Simulation summary

1. Li<sub>4</sub>Ti<sub>7</sub>O<sub>16</sub> (space group #58): r²SCAN+U cell volume (Z = 2) 579.4 Å³
2. CdZnSe<sub>2</sub> (space group #115): r²SCAN+rVV10 cell volume 101.2 Å³, number of atoms in the cell 4
3. PN<sub>2</sub>F<sub>5</sub> (space group #1): r²SCAN+D3(BJ) cell volume 126.9 Å³, number of atoms in the cell 8
4. CaIrGe (space group #129): DFT-r2SCAN cell volume 121.4 Å³, number of atoms in the cell 6, volume per atom 20.24 Å³
5. ferroelectric tin hypothiodiphosphate: optB88-vdW cell volume 470.2 Å³, number of atoms in the cell 20
6. Sc<sub>6</sub>OsRu<sub>3</sub>Au<sub>2</sub> (space group #107): DFT-PBEsol cell volume (Z = 2) 403.0 Å³, volume per atom 16.79 Å³
7. N<sub>3</sub>Cl (chlorine azide) (space group #36): DFT (LDA) cell volume (Z = 4) 237.3 Å³
8. tetragonal perovskite potassium niobium oxide: PET-MAD-S 1.6 (machine-learned potential) cell volume 65.38 Å³, number of atoms in the cell 5
9. CaC<sub>2</sub> (calcium acetylide) (space group #139): rVV10 cell volume (Z = 2) 95.64 Å³
10. CrIrCo (space group P21/m): DFT-r2SCAN cell volume (Z = 2) 71.13 Å³
11. Ra<sub>2</sub>AuInO<sub>4</sub> (space group #123): PET-MAD-S 1.6 (machine-learned potential) cell volume (8 atoms) 154.5 Å³
12. BaIr<sub>2</sub>As<sub>2</sub> (space group #139): DFT-HSE06 cell volume 212.2 Å³, number of atoms in the cell 10, volume per atom 21.22 Å³
13. Lu<sub>2</sub>YPt<sub>2</sub> (space group #148): DFT-r2SCAN cell volume (hexagonal axes, Z = 9) 1044 Å³
14. tetragonal BaC2 (space group I4/mmm): DFT-PBE cell volume 139.9 Å³, number of formula units Z 2
15. CoAgCuAl<sub>5</sub> (space group #156): MACE-MPA-0 (machine-learned potential) cell volume 120.7 Å³, number of formula units Z 1
16. WS<sub>4</sub> (space group #5): r²SCAN+rVV10 cell volume 3842 Å³, number of atoms in the cell 160
17. SiSn (space group #51): r²SCAN0 cell volume 105.8 Å³, number of atoms in the cell 4
18. MgLaZnIn<sub>2</sub> (space group #107): WC cell volume 237.6 Å³, number of atoms in the cell 10
19. ZrCuInAl (space group #47): HSE12s cell volume 72.13 Å³, number of atoms in the cell 4
20. Ga<sub>4</sub>AsSb<sub>3</sub> (space group #121): revTPSS cell volume (16 atoms) 434.4 Å³
21. Cu2MgSiS3Te (space group Cm): DFT-r2SCAN cell volume 329.4 Å³, number of formula units Z 2
22. KCuHfSe<sub>3</sub> (space group #62): DFT-r2SCAN cell volume (Z = 4) 596.2 Å³
23. Co<sub>3</sub>Si (space group #221): DFT-PBEsol cell volume 40.60 Å³, number of formula units Z 1, volume per atom 10.15 Å³
24. AgCu2Sn4 (space group R-3m): r²SCAN+SOC cell volume (hexagonal axes, 21 atoms) 447.9 Å³, volume per atom 21.33 Å³
25. ZnAlAsTe (space group #160): DFT-r2SCAN cell volume (hexagonal axes, 12 atoms) 306.1 Å³
26. In3GaAl3N7 (space group Cm): DFT-PBEsol cell volume 351.7 Å³, number of atoms in the cell 28
27. Sc<sub>2</sub>InGa<sub>2</sub>N<sub>5</sub> (space group #166): LAK cell volume (hexagonal axes) 333.6 Å³, number of formula units Z 3
28. Al<sub>12</sub>P<sub>10</sub>SbAs (space group #38): PET-MAD-S 1.6 (machine-learned potential) cell volume 1025 Å³, number of atoms in the cell 48
29. CdZn<sub>3</sub>Te<sub>4</sub> (space group #215): r²SCAN+rVV10 cell volume 237.4 Å³, number of formula units Z 1
30. Co7Pd (space group P-6m2): EAM (force field) cell volume (8 atoms) 93.36 Å³
31. K<sub>2</sub>Pb<sub>2</sub>AsSb (space group #156): DFT-r2SCAN cell volume 214.9 Å³, number of atoms in the cell 6
32. Cd<sub>6</sub>ZnTe<sub>7</sub> (space group #160): DFT (LDA) cell volume (hexagonal axes, 42 atoms) 1371 Å³, volume per atom 32.65 Å³